DFT results

When MoBa2O4 in I4/mmm, no. 139 is calculated with DFT (r2SCAN), the volume of the unit cell (14 atoms) is 219.7 Å³ and the volume per atom is 15.69 Å³.
We ran r2SCAN+rVV10 on Bi4As3Se in Pm and found that its volume of the unit cell is 221.4 Å³, its number of formula units Z is 1 and its volume per atom is 27.67 Å³.
When In2NSb in P3m1 is calculated with SevenNet-l3i5 (machine-learned potential), the volume of the unit cell (4 atoms) is 94.16 Å³.
We ran DFT (PBEsol) on Nb3Ta4 in P6/mmm, no. 191 and found that its volume of the unit cell (Z = 1) is 126.3 Å³.
We ran r2SCAN+rVV10 on GaScMgCl6 in P-31c, no. 163 and found that its volume of the unit cell (Z = 2) is 459.9 Å³ and its volume per atom is 25.55 Å³.
When Mo2CrV2 in I4mm, no. 107 is calculated with BEEF-vdW, the volume of the unit cell (10 atoms) is 139.8 Å³.
When zinc-blende indium antimonide is calculated with DFT (r2SCAN), the volume of the unit cell is 281.7 Å³ and the number of atoms in the cell is 8.
When Pt8Cu2Ga in C2/m is calculated with DFT (r2SCAN), the volume of the unit cell is 320.5 Å³ and the number of atoms in the cell is 22.